Computed values

When Au2CdGeS3Se (Cm) is calculated with GGA-PBEsol (remark: without LO-TO splitting), the maximum zone-center phonon frequency (no LO-TO splitting) is 361 1/cm.
We ran r²SCAN+rVV10 on BaAg2AuBr8 (P-1, No. 2) and found that its average volume per atom is 30.9 Å3/atom.
We ran r²SCAN+U on CaLaFeVO6 (Pc, No. 7) and found that its C46 is -0.1 GPa.
We ran r²SCAN on the (101) surface of CaAuAl (Pnma) (ending in CaAu over Ca) and found that its specific surface energy is 0.78 J m-2.
We ran r²SCAN on ZnAuF6 (P21/c, No. 14) and found that its minimum Zn–F interatomic distance is 1.90 Å and its minimum Au–F interatomic distance is 1.95 Å.
When RbMnF4·H2O (C2/c, No. 15) is calculated with r²SCAN+U, the effective hole mass 2° away from the [101] direction is 14 m0 and the effective hole mass 13° away from the [10−1] direction is 32 m0.
When HfTi3Sb2 (I4mm, No. 107) is calculated with r²SCAN, the E_form is -0.55 eV per atom.
We ran r²SCAN shifted to the HSE06 gap + SOC on ScNbIr2Bi2 (Pmn21, No. 31) and found that its n(0) is 4.25, its high-frequency dielectric constant is 18.1, its 589 nm refractive index is 5.36, its optical anisotropy Δn in the long-wavelength limit is 0.029, its optical anisotropy Δn (589 nm) is 0.068 and its photon energy at which the direct absorption coefficient reaches 1 μm⁻¹ is 0.95 eV.
We ran r²SCAN on Mn2CoGa (Imm2, No. 44) and found that its highest spin moment in any atom-centred sphere is 3.53 μ_B.
We ran r²SCAN on Sr2NiCu3Sn4 (P-4m2) and found that its plasma frequency ω_p is 4.91 eV, its RMS Fermi velocity is 6.84 ×10⁵ m/s, its interconnect figure of merit ρλ is 14.7 ×10⁻¹⁶ Ω m², its minimum plasma frequency is 2.79 eV, its plasma frequency along the direction where it is highest is 5.67 eV and its ρ_0λ along the best axis is 11.2 ×10⁻¹⁶ Ω m².
When NbIr2Al5 (I4/mmm, No. 139) is calculated with revTPSS (remark: doubtful: it includes the strain energy of another functional's geometry), the E_form is -0.65 eV per atom.
When CrPSe2S2 (C2/m, No. 12) is calculated with r²SCAN+rVV10, the average electron effective mass is 0.89 m0.
When RbKTl2Te2 (P-3m1) is calculated with r²SCAN+rVV10, the effective mass of conduction electrons within the a–b plane is 0.35 m0 and the m_e*[001] is 1.7 m0.
When Pd4InGa3 (R3) is calculated with r²SCAN, the Pd 4d projected DOS at the Fermi level (states/eV per Pd atom) is 0.18, the In 5s projected DOS at the Fermi level (states/eV per In atom) is 0.074, the In 5p projected DOS at the Fermi level (states/eV per In atom) is 0.23, the Ga 4s projected DOS at the Fermi level (states/eV per Ga atom) is 0.079 and the Ga 4p projected DOS at the Fermi level (states/eV per Ga atom) is 0.27.
When K3BiHg2O6 (C2/m, No. 12) is calculated with r²SCAN, the average electron effective mass is 0.59 m0.
We ran r²SCAN on HgZn3Se4 (P3m1) (on the lattice of HgZn3S4) and found that its ⟨d_NN⟩ is 2.359 Å and its average distance from the Se site to its 4 nearest neighbors is 2.396 Å.